First-principles data

Calculations on holes in the valence band of monoclinic RbAuBr₃ (C2/m, No. 12) with r2SCAN + SOC (remark: The undoped crystal's own electrons and holes change the coefficient by 10 μV/K or more up to 10¹⁹ per cm³ at 600 K and up to 10²⁰ at 900 K, and the second set's often at heavier doping and lower temperature too. Those values, of which some even have their sign reversed, hang on the gap, and on giving electrons and holes the same relaxation time. r2SCAN usually makes a gap too narrow. HSE06 gives these bands a gap of 0.76 eV) yield a Seebeck coefficient S at T = 300 K and doping concentration 1e+18 cm⁻³ of 483 μV K⁻¹, a Seebeck coefficient S at T = 300 K and doping concentration 1e+19 cm⁻³ of 293 μV K⁻¹, a Seebeck coefficient S at T = 300 K and doping concentration 1e+20 cm⁻³ of 138 μV K⁻¹ and a Seebeck coefficient S at T = 300 K and doping concentration 1e+21 cm⁻³ of 35 μV K⁻¹.
With r2SCAN+rVV10, we obtain for Ba2Ag4GeSb3 (P-4m2) a NN Ag–Sb separation of 2.75 Å, a NN Ag–Ge separation of 2.78 Å and a NN Ba–Sb separation of 3.58 Å.
With r2SCAN, we obtain for SrRhPt2Ga4 (R-3m) a hyperbolic window width of 0.00 eV and an average imaginary part of the interband relative permittivity (800–2500 nm) of 26.
With r2SCAN+rVV10 shifted to the HSE06 gap, we obtain for K2CaSn2S4 (C2/m) a refractive index at 589 nm normal to the bc plane of 2.31, an index of refraction for c-polarized light (589 nm) of 2.80 and a n (E ∥ b, λ = 589 nm) of 3.45.
With AM05, we obtain for hexagonal sodium indate (NaInO₂) (P6₃/mmc, No. 194) a computed energy band gap of 2.1 eV. Measurements on NaInO2 (R-3m) find a band gap of 3.9 eV (powder).
With HSE06, we obtain for orthorhombic Rb₃TlTa₂S₂Br₁₀ (Pmm2, No. 25) a computed energy band gap of 2.7 eV.
With r2SCAN+rVV10, we obtain for AuS (C2/m) (at 600 K) an a-axis κ_ph within one 100 nm crystallite of 0.70 W m⁻¹ K⁻¹, a lattice thermal conductivity along the b axis within a single 100 nm grain of 8.1 W m⁻¹ K⁻¹ and a lattice thermal conductivity along the c axis within a single 100 nm grain of 0.76 W m⁻¹ K⁻¹.
Calculations on tetragonal CoNi₂In (I-4m2, No. 119) with SevenNet-l3i5 (machine-learned potential) (remark: doubtful: it relaxed to a cell whose proportions differ from the given one's by over 8%) yield a Hill-averaged shear modulus G_H of 46.57 GPa, a VRH Young's modulus of 126.6 GPa, a c11 of 190.8 GPa, a c12 of 120.7 GPa, a c13 of 138.7 GPa and a c33 of 174.0 GPa.
With r2SCAN, we obtain for Ba2Si3O8 (P21) (at 600 K) a phonon thermal conductivity (κ_ph) of 1.2 W m⁻¹ K⁻¹, a lattice thermal conductivity κ_pure of isotopically pure material of 1.2 W m⁻¹ K⁻¹, a phonon thermal conductivity κ_ph in grains of size 100 nm of 1.1 W m⁻¹ K⁻¹, a lattice thermal diffusivity of 0.50 mm²/s, an isochoric heat capacity per unit volume of 2.31 MJ/(m³ K) and an anharmonic phonon line width in % of frequency (heat-capacity-weighted average) of 6.4.
With r2SCAN, we obtain for the (10-10) surface of WO3 (P63) a specific surface energy of 0.6 J m⁻².
Calculations on rhombohedral HfNbVMoO₆ (R3, No. 146) with r2SCAN (remark: doubtful: the cell and its end members may not have kept one structure) yield an E_mix (ref. HfV₂MoO₆ and HfNb₂MoO₆, both R3) of -30.16 meV/atom.
Calculations on a Li₃TaO₄(001) [C2/c]/TmOI(001) [P4/nmm] junction with r2SCAN+rVV10 yield a work per unit area to separate the interface into two free surfaces of 0.26 J m⁻², a shortest film–substrate distance of 3.40 Å and an interfacial dipole shift of 0.25 eV.
Calculations on VWMo6 (P4/mmm) with r2SCAN yield an Im ε_inter at ħω = 3 eV of 23 and an Im ε_inter at ħω = 5 eV of 20.
Calculations on a CuGaS₂(110) [I-42d]/BaS(100) [Fm-3m] junction with r2SCAN+rVV10 yield a work per unit area to separate the interface into two free surfaces of 0.556 J m⁻², a shortest film–substrate distance of 2.29 Å and an interfacial dipole shift of 1.98 eV.
With PBEsol+D3(BJ), we obtain for Ga2PSb (I-42d) (remark: doubtful: it includes the strain energy of another functional's geometry) a formation energy from the elements of -0.2 eV per atom.
With r2SCAN, we obtain for orthorhombic Zr₂MoGe₆ (C222, No. 21) a shear modulus of elasticity of 101 GPa, a modulus of elasticity of 243 GPa, a ν of 0.20, a crystallographic density D_x of 7.75 g cm⁻³, a bulk modulus of 134 GPa and a universal elastic anisotropy index of 0.12.
With r2SCAN, we obtain for cubic cadmium dibromide (CdBr₂) (Fm-3m, No. 225) a formation energy from the elements of -0.9 eV per atom. In the lab, CdBr2 (R-3m) shows a formation enthalpy of -314.6 kJ/mol (298 K).
With r2SCAN, we obtain for hexagonal YIr₆Si₄ (P-6m2, No. 187) a number of 4d electrons per yttrium atom in filled states of 2.1, an occupied Y 4d band center relative to the Fermi level of -3.37 eV, a number of 5d electrons per iridium atom in filled states of 8.1, an occupied Ir 5d band center relative to the Fermi level of -3.59 eV, a number of 3p electrons per silicon atom in filled states of 2.8 and an occupied Si 3p band center relative to the Fermi level of -5.06 eV.
Calculations on N substituting for O (NO) in tetragonal Ba₂OTe (P4/nmm, No. 129) (at the chemical potential limit most favorable to the defect) with r2SCAN+rVV10 with HSE06 band edges yield a ΔE_f(q = 0) with the Fermi energy at the VBM of 1.31 eV and a ΔE_f(q = -1) with the Fermi energy at the VBM of 3.15 eV.
Calculations on YPt2In (P63/mmc) with PBEsol + SOC yield a (1/ρ)(dρ/dT) at 300 K of 0.35 % per K, a 77 K resistivity of 5.3 μΩ·cm, a resistivity of a 8 nm nanowire along the most favorable of the three axes at 300 K of 38 μΩ·cm, a 300 K current-weighted mean free path of conduction electrons of 6.3 nm, a Drude relaxation time at 300 K of 9.7 fs and an electronic thermal conductivity from the Wiedemann–Franz law at 300 K of 28 W m⁻¹ K⁻¹.
Calculations on ScHfRhPd (F-43m) with r2SCAN yield a bulk elastic modulus of 155 GPa.
Calculations on orthorhombic Ta₃NbNi₂ (Cmmm, No. 65) with r2SCAN yield a net magnetization of 0.0 μB per atom.
Calculations on PtMoO4 (P2/c) (on the lattice of NiMoO4) with r2SCAN yield an optical reflectivity at a wavelength of 589 nm of 47.85 %, a 589 nm refractive index of 2.944, an Im(ñ) at 589 nm of 2.651, a 193 nm refractive index of 2.087 and an Im(ñ) at 193 nm of 1.474.
With r2SCAN+U, we obtain for orthorhombic InPuO₄ (Cmmm, No. 65) an avg. Bader charge (In) of 2.03 e, an avg. Bader charge (Pu) of 2.65 e and an avg. Bader charge (O) of -1.17 e.